Computed values

triclinic CuMgF6 (copper magnesium fluoride) in No. 2 / r2SCAN+rVV10 / magnetic moment: 0.00 μB per formula unit
tetragonal BaThSnO (barium thorium tin oxide) in No. 129 / r2SCAN+rVV10 / magnetic moment: 0.00 μB/formula unit
orthorhombic LiBe2BS4 in No. 31 / HSE06 hybrid DFT / net moment m per formula unit: 0.00 μB
ScCo3 in P63/mmc / r2SCAN meta-GGA / total spin moment: 4.22 μB per formula unit
rhombohedral Cu4Mg3TeO8 in No. 166 / r2SCAN+rVV10 / magnetic moment: 0.00 μB/formula unit
Cs2NaCrF6 in Fm-3m / LDA+U / magnetic moment: 3.0 μB/formula unit
monoclinic CuMgP2O7 in No. 14 / r2SCAN+U / net moment m per formula unit: 0.00 μB
triclinic RbReNCl5 in No. 2 / r2SCAN+rVV10 / net moment m per formula unit: 0.00 μB
LiVF4 in P21/c / r2SCAN+U (remark: the magnetic order is undecided) / net moment: 2.00 μB/formula unit
tetragonal Sr7Cr2O11 (strontium chromium oxide) in No. 139 / r2SCAN+U / magnetic moment: 0.00 μB per formula unit
tetragonal Ti-Rh-Cd compound Ti4RhCd in No. 123 / r2SCAN meta-GGA / total magnetic moment: 0.00 μB per formula unit
monoclinic BiCdO2I in No. 12 / DFT (PBE) / total magnetic moment: 0.00 μB/formula unit
tetragonal Li2BaSiTe4 in No. 121 / r2SCAN meta-GGA / net moment per formula unit: 0.00 μB
rhombohedral Zr3MoSe6 (zirconium molybdenum selenide) in No. 148 / TM (remark: another spin order may be lower) / net magnetic moment: 1.55 μB per formula unit
cubic Hf-Cu-Zn compound Hf2CuZn in No. 225 / r2SCAN meta-GGA / magnetic moment: 1.0 μB per formula unit
Ag3CoCl8 in P-3 / r2SCAN+U / total magnetic moment: 0.00 μB per formula unit
orthorhombic GaTiSbO6 in No. 60 / r2SCAN+rVV10 / magnetic moment: 0.00 μB/formula unit
rhombohedral Hf2Zr2CN3 in No. 166 / r2SCAN meta-GGA / total spin moment: 0.00 μB per formula unit
Ba2Ti3Nb4O18 in P21/c / r2SCAN+U / net moment: 0.00 μB/formula unit
orthorhombic stannic sulfide in No. 72 / r2SCAN+rVV10 / magnetic moment: 0.00 μB/formula unit
AgFeS2 in P63/mmc / DFT-LDA (remark: another spin order may be lower) / net moment per formula unit: 1.00 μB
rhombohedral AgIn27As27I in No. 146 / HSEsol / net moment m per formula unit: 0.00 μB
orthorhombic KCo4SbO7 in No. 36 / PBE+U / net magnetic moment: 0.00 μB per formula unit
tetragonal Cs-Li-La-Bi compound Cs2LiLaBi2 in No. 137 / r2SCAN meta-GGA / magnetic moment: 0.00 μB per formula unit
tetragonal MnRu5Si4 (manganese ruthenium silicide) in No. 123 / HSE06 hybrid DFT (remark: not the ground state) / magnetic moment: 4.21 μB/formula unit
CdZn15Ge16O48 in R3 / r2SCANh / net moment m per formula unit: 0.00 μB
tetragonal caesium tetrachlorogallate in No. 82 / r2SCAN+rVV10 / magnetic moment per formula unit: 0.00 μB
AgTaS2 in P63/mmc / r2SCAN+rVV10 / magnetic moment per formula unit: 0.00 μB
rhombohedral B3As2O6F3 in No. 167 / HSE06 hybrid DFT / magnetic moment: 0.00 μB/formula unit
trigonal Re3B2C in No. 156 / r2SCAN meta-GGA / magnetic moment per formula unit: 0.00 μB
orthorhombic Ca-Pd-Cu compound Ca2Pd5Cu5 in No. 47 / r2SCAN meta-GGA / total magnetic moment: 0.00 μB per formula unit
orthorhombic thallium manganese trichloride in No. 62 / DFT (PBEsol) (remark: other calculations of this phase find no net moment) / magnetic moment: 5.0 μB/formula unit